DFT results

## Cu₃MnS₄ (copper manganese sulfide) (Pmn2₁, #31)
r²SCAN results
states at the Fermi level: 0.42 per eV per atom

## CrMoN₂ (chromium molybdenum nitride) (Pmn2₁, #31)
HSE results
calculated least direct gap: 0.24 eV

## half-Heusler HoNiBi
r²SCAN results
remark: doubtful: the cells may be in different spin or electronic states, so their differences needn't come from the stated change
volume: 22.5 Å³ per atom

## Sr-Mg-Bi compound SrMg₂Bi₂ (P1̄, #2), calcium atom occupying a strontium lattice site, 1/5 substitution
DFT-LDA results
remark: doubtful: it includes the strain energy of another functional's geometry
substitution energy: 0.38 eV

## Y-Zn-Ga compound Y₂ZnGa₃ (Imm2, #44)
r²SCAN results
unscreened plasma energy of free electrons: 4.63 eV
least unscreened plasma energy over polarisations: 4.46 eV
lowest plasmon: 14.09 eV
sunlight absorbed by an opaque piece: 45 %
daylight through a 10 nm film: 30 %
width of hyperbolic range: 0.00 eV

## a-La₀.₇B₀.₃O₁.₅ in contact with GaN
dielectric-dependent PBE0 results
remark: a learned potential made the glass
calculated insulator gap: 6.001 eV

## Ca-Sn compound CaSn (Cmcm, #63)
PBEsol+SOC results
resistivity rise at 300 K: 0.35 % per K
resistivity at 77 K: 7.8 μΩ cm
resistivity of 8nm wire along best of three axes at 300 K: 51 μΩ cm
current weighted mean free path at 300 K: 7.5 nm
Drude lifetime at 300 K: 13 fs
electronic thermal conductivity by Wiedemann Franz at 300 K: 18 W/(m K)

## NiAs-type TiTe (P63/mmc)
PBEsol+DMFT results
largest lasting moment of a d shell in the paramagnet: 0.385 μB
largest instantaneous moment of a d shell: 1.768 μB
mass enhancement of the quasiparticles: 1.456

## Bi₂O₂Se (I4/mmm, #139), conduction electrons
r2SCAN+SOC results
remark: The undoped crystal's own electrons and holes change the coefficient by 10 μV/K or more up to 10¹⁸ per cm³ at 600 K and up to 10¹⁹ at 900 K, and the second set's often at heavier doping and lower temperature too. Those values hang on the gap, and on giving electrons and holes the same relaxation time. r2SCAN usually makes a gap too narrow. HSE06 gives these bands a gap of 0.82 eV
highest power factor over relaxation time (300 K): 4.7 ×10¹⁰ W/(m K² s)
highest power factor over relaxation time (600 K): 16 ×10¹⁰ W/(m K² s)
highest power factor over relaxation time (900 K): 31 ×10¹⁰ W/(m K² s)

## PbNiPdO₄ (lead nickel palladium oxide) (Imma, #74)
r2SCAN+U results
electron density of states mass: 0.84 m_e
effective density of conduction states at 300 K: 1.9e+19 per cm³
distance to the next conduction band of its spin: 0.07 eV
hole mass: 0.75 m_e
hole density of states mass: 2.1 m_e
effective density of valence states at 300 K: 7.8e+19 per cm³

## CaMgSn2P4 (I-4)
HSE results
volume: 26.8 Å³ per atom

## MgInNO (Pmc21)
r²SCAN results
lowest optical phonon at the zone centre (negative if imaginary): 80.83 cm⁻¹